Computed values

With r2SCAN, we obtain for hexagonal Ti2Cu3Si (space group #194) a mean imaginary dielectric constant ε₂ due to interband transitions at wavelengths of 800 to 2500 nm of 41. Calculations on rhombohedral Ru3PtAl4 (space group #166) with r2SCAN yield a mean imaginary dielectric constant ε₂ due to interband transitions at wavelengths of 800 to 2500 nm of 16. Calculations on monoclinic Y6Ge2SiTe3 (space group #12) with r2SCAN+rVV10 yield a mean imaginary dielectric constant ε₂ due to interband transitions at wavelengths of 800 to 2500 nm of 12. Calculations on monoclinic Sc3TaNb2C6 (space group #12) with r2SCAN yield a mean imaginary dielectric constant ε₂ due to interband transitions at wavelengths of 800 to 2500 nm of 27. Calculations on YTi2Rh3 (space group P4/mmm) with r2SCAN yield a mean imaginary dielectric constant ε₂ due to interband transitions at wavelengths of 800 to 2500 nm of 40. Calculations on orthorhombic CaHgSi (space group #63) with r2SCAN yield a mean imaginary dielectric constant ε₂ due to interband transitions at wavelengths of 800 to 2500 nm of 14. With r2SCAN, we obtain for hexagonal LaNi3PtB (space group #191) a mean imaginary dielectric constant ε₂ due to interband transitions at wavelengths of 800 to 2500 nm of 36. With r2SCAN, we obtain for orthorhombic Zr2NiN (space group #63) a mean imaginary dielectric constant ε₂ due to interband transitions at wavelengths of 800 to 2500 nm of 28. Calculations on orthorhombic VMoB3 (space group #63) with r2SCAN yield a mean imaginary dielectric constant ε₂ due to interband transitions at wavelengths of 800 to 2500 nm of 52. Calculations on tetragonal ZrPt5Si (space group #123) with r2SCAN yield a mean imaginary dielectric constant ε₂ due to interband transitions at wavelengths of 800 to 2500 nm of 16. Calculations on TaNiRuPt (space group Pmmm) with r2SCAN yield a mean imaginary dielectric constant ε₂ due to interband transitions at wavelengths of 800 to 2500 nm of 31. Calculations on NiIr2InB (space group P4/mmm) with r2SCAN yield a mean imaginary dielectric constant ε₂ due to interband transitions at wavelengths of 800 to 2500 nm of 35.